Simulation summary

Calculations on CaGaO(BO3) in Ccc2 (at 300 K) with r2SCAN yield a phonon thermal conductivity along the a axis of 3.4 W m-1 K-1, a lattice thermal conductivity along [010] of 3.1 W m-1 K-1 and a lattice part of the thermal conductivity along c of 4.1 W m-1 K-1.
With r2SCAN, we obtain for type-II clathrate silicon in Fd-3m (for T = 600 K) a third-order force as a percentage of the second-order force for classical thermal displacements of 21, a percentage share of four-phonon interactions in the scattering of heat-conducting phonons of 10 and a percentage of κ_lat carried by phonon coherences of 2.
With r2SCAN, we obtain for Ca14LaMg in P4/mmm a NN Ca–Mg separation of 3.78 Å, a NN Ca–Ca separation of 3.81 Å and a NN Ca–La separation of 3.85 Å.
Calculations on conduction-band electrons in BiSbTe3 in P21/m with r2SCAN + spin-orbit coupling (remark: The undoped crystal's own electrons and holes change the coefficient by 10 μV/K or more up to 10¹⁸ per cm³ at 300 K, up to 10¹⁹ at 600 K and up to 10²⁰ at 900 K, and the second set's often at heavier doping and lower temperature too. Those values hang on the gap, and on giving electrons and holes the same relaxation time. r2SCAN usually makes a gap too narrow. HSE06 gives these bands a gap of 0.33 eV) yield a (S²σ/τ)_max at T = 300 K of 8.0 ×10¹⁰ W/(m K² s), a (S²σ/τ)_max at T = 600 K of 16 ×10¹⁰ W/(m K² s) and a (S²σ/τ)_max at T = 900 K of 18 ×10¹⁰ W/(m K² s).
With PET-MAD-S 1.6 (machine-learned potential), we obtain for V2Rh3Ir3 in P-6m2 an average volume per atom of 13.6 Å^3/atom.
With r2SCAN, we obtain for CuGa4 in Cmmm an unscreened Drude plasma energy of 8.26 eV, a lowest unscreened intraband plasma energy over electric-field directions of 7.90 eV, a lowest plasmon frequency of 14.28 eV, a −ε_1/ε_2 at 633 nm of 0.79, a fraction of incident sunlight absorbed by an opaque specimen of 19 % and a VLT (10 nm film) of 11 %.
With r2SCAN + spin-orbit coupling, we obtain for BaV2O4(SeO3)2·H2O in P21/c a VB spin splitting of 0.00 meV, a valence-band spin-splitting coefficient α of 0.00 eV Å, a SOC-induced conduction-band spin splitting of 0.00 meV and a k-linear conduction-band spin-splitting coefficient of 0.00 eV Å.
Calculations on La3Ti4Si2N11 in P4bm with at 0 K, r2SCAN yield a maximum r_ij^S of 4.10 pm/V, a maximum clamped electro-optic figure of merit n³r of 70.3 pm/V and a highest ratio of constant-strain n³r to relative permittivity along the field of 4.27 pm/V.